| Crystal | Symmetry | System | Method | Result |
|---|---|---|---|---|
| Cu₂ZrHfSi₄ | P4mm, no. 99 | - | r²SCAN | average Bader charge of Hf 1.53 e; average Bader charge of Zr 1.49 e; average Bader charge of Cu -0.28 e; average Bader charge of Si -0.62 e |
| TlSiS3 | P-31m | - | LDA | Hill shear modulus 17.04 GPa; Young's modulus E in the Hill approximation 44.27 GPa; C11 103.2 GPa; C12 39.55 GPa; C13 13.54 GPa |
| HfSr₂Se₄ | I4/mmm, no. 139 | - | PET-MAD-S 1.6 (machine-learned potential) | Hill shear modulus 25.63 GPa; Young's modulus E in the Hill approximation 66.28 GPa; C11 109.5 GPa; C12 20.51 GPa; C13 30.48 GPa; C33 99.03 GPa |
| MnSr₂GeO₆ | Fm-3m, no. 225 | double counting: following, kelvin: 600 | r2SCAN+DMFT at 600 K | magnetic-ion contribution to the states at the poorer edge of the DMFT gap (0 if there is no gap or a wide band sets it) 61 % |
| Rh₄SiSb₃ | Pm, no. 6 | - | r²SCAN | imaginary part of the interband dielectric function at 3 eV 15; imaginary part of the interband dielectric function at 5 eV 12 |
| Ni₂ZnSe₃ | P-3m1, no. 164 | - | r²SCAN | R(450 nm) 53 %; R(550 nm) 54 %; R(633 nm) 56 %; R(650 nm) 55 % |
| Ac₄SeS₃Br₄ | I-42m, no. 121 | - | PBEsol | bulk modulus B0 49 GPa |
| InNb₄GeC₂ | P-6m2, no. 187 | - | r²SCAN | average QTAIM atomic volume of Nb 13.7 Å³; average QTAIM atomic volume of In 23.4 Å³; average QTAIM atomic volume of Ge 19.5 Å³; average QTAIM atomic volume of C 11.5 Å³ |